DFT results

Compound  Symmetry  Theory  Result
NiAmAtO6  P312  r2SCAN+U  ⟨V$_{Bader}$⟩(Ni) 8.6 Å³; ⟨V$_{Bader}$⟩(Am) 15.3 Å³; ⟨V$_{Bader}$⟩(At) 13.9 Å³; ⟨V$_{Bader}$⟩(O) 13.3 Å³
Ac3 O6 Pd1  P-1  r²SCAN  ⟨V$_{Bader}$⟩(Pd) 17.9 Å³; ⟨V$_{Bader}$⟩(Ac) 21.3 Å³; ⟨V$_{Bader}$⟩(O) 14.4 Å³